Simulation summary

ScNb3O6 (P6_322, #182); HSEsol; magnetic moment 0.00 μB per formula unit
Fe2Co4Si3Ge (Pmm2, #25); r2SCAN (remark: another spin order may be lower); total spin moment 6.17 μB per formula unit
AcVO4 (I4_1/amd, #141); r2SCAN+U; total magnetic moment 0.00 μB per formula unit
chalcopyrite lithium selenoindate; r2SCAN; total spin moment 0.00 μB/formula unit